Simulation summary

tetragonal TiCu₂Ga₅ (No. 139); GGA-PBEsol; volume 14.2 Å³/atom